Calculated properties

r2SCAN predicts that EuZnIn (Imm2) has a unit cell volume (Z = 4) of 300.8 Å³. r2SCAN gives Ag2 Cd1 Ge1 O4 (Pc, No. 7) a unit cell volume (Z = 2) of 238.7 Å³.